Computed values

## Ca₄NPd₂ in No. 139
r2SCAN meta-GGA results
reflection dip wavelength λ_dip: 500 nm
reflectance at the dip: 40 %

## Mo₆S₈Zr in No. 148
r2SCAN shifted to the HSE06 gap results
theoretical absorption onset relative to the band gap: 0.11 eV
direct optical absorption onset E_onset at 10 μm⁻¹: 0.81 eV
α at 589 nm (direct transitions only): 34 per μm
theoretical maximum power conversion efficiency of a 0.5 μm thick solar cell from direct absorption: 19.4 %

## Zr4Zn3 in P6/mmm
r2SCAN meta-GGA results
PDOS(EF) of zirconium 4d orbitals per eV per atom of Zr: 1.11
PDOS(EF) of zinc 3d orbitals per eV per atom of Zn: 0.018

## Bi₂Hf₂Ti₃ in No. 12
r2SCAN meta-GGA results
shear modulus of elasticity: 49.3 GPa
tensile modulus: 126 GPa
Poisson coefficient: 0.28
theoretical density: 10.2 g cm⁻³
incompressibility K: 95.5 GPa
elastic anisotropy index Aᵁ: 1.1

## CrNO₅Ta₂ in No. 8
r2SCAN+U results
θCW: -17 K

## Hf2TiO6 in Pbcn
r2SCAN+U results
bulk modulus B: 174 GPa

## LaIrPt in Imma
r2SCAN meta-GGA results
remark: metallic, and in good metals electrons carry most of the heat
Wiedemann–Franz electronic thermal conductivity at room temperature: 17 W/mK
Pugh's ductility index (B/G): 2.61
P-wave velocity VP: 4.17 km s⁻¹
shear-wave speed cs: 2.10 km s⁻¹
Debye velocity: 2.36 km s⁻¹
TD: 261 K
κ_min: 0.65 W/mK

## S₈Ta₄Zr in No. 194
r2SCAN meta-GGA results
Zr 4d orbital occupancy per atom: 2.7
Ta 5d orbital occupancy per atom: 4.0
S 3p orbital occupancy per atom: 4.5
occupied S 3p band center relative to the Fermi level: -4.72 eV

## spinel MnSc₂Se₄
r2SCAN and PBEsol+U results
low-frequency dielectric constant: 16

## C₂₀H₁₂FeN₈Pd in No. 2, holes in the valence band
r2SCAN + spin-orbit coupling results
peak thermoelectric power factor per relaxation time at room temperature: 5.6 ×10¹⁰ W/(m K² s)
peak thermoelectric power factor per relaxation time at 600 K: 8.2 ×10¹⁰ W/(m K² s)
peak thermoelectric power factor per relaxation time at 900 K: 8.6 ×10¹⁰ W/(m K² s)

## BaNiF₆ (barium hexafluoronickelate(IV)) in No. 166, +1% strain applied along the [11̄00] axis
WC results
V/N: 14 Å³ per atom

## Ge₂MgO₅(001) slab in No. 2, top layer half a plane of GeO₂, then O, from the bulk band edges
HSE06 hybrid DFT results
VBM depth below vacuum: 8.4 eV

## BeCN₂ in No. 119, -2% strain applied along the [001] axis
r2SCAN meta-GGA results
mean lateral strain ε_lat: 0.797 %

## NbP₂ (niobium diphosphide) in No. 12
r2SCAN meta-GGA results
electronic density of states at the Fermi level N(EF): 0.041 per eV per atom

## Mg2AgIn8 in P4/mmm
r2SCAN meta-GGA results
V/N: 24 Å³ per atom

## In₂Pt₅S₆ in No. 14
r2SCAN meta-GGA results
elastic tensor component C44: 12.7 GPa
elastic tensor component C55: 18.1 GPa
elastic tensor component C66: 39.3 GPa
elastic tensor component C15: -0.1 GPa
elastic tensor component C25: 5.0 GPa
elastic tensor component C35: -9.9 GPa